Calculated properties

Task: estimate the r2SCAN result for Y5Co2Ag (I4/mcm, #140).
Answer: energy above hull 43 meV/atom, cohesive energy 4.21 eV/atom, states at Fermi level 0.75 per eV per atom, unenhanced Sommerfeld coefficient 14.08 mJ/(mol K²) and density 5.79 g/cm³

Q: What does r2SCAN give for CrFe5 (C2/m, #12)?
A: The energy above hull is 51 meV/atom, the cohesive energy is 4.42 eV/atom, the states at Fermi level is 0.55 per eV per atom, the unenhanced Sommerfeld coefficient is 7.68 mJ/(mol K²) and the density is 7.74 g/cm³.

Task: estimate the r2SCAN result for LaPdGa2Al4 (P4/mmm, #123).
Answer: energy above hull 0.0 meV/atom, cohesive energy 4.18 eV/atom, states at Fermi level 0.22 per eV per atom, unenhanced Sommerfeld coefficient 4.24 mJ/(mol K²) and density 5.42 g/cm³

Task: estimate the r2SCAN result for V3Ni6Ga (P2_1/m, #11).
Answer: energy above hull 41 meV/atom, cohesive energy 4.70 eV/atom, states at Fermi level 0.79 per eV per atom, unenhanced Sommerfeld coefficient 18.6 mJ/(mol K²) and density 8.35 g/cm³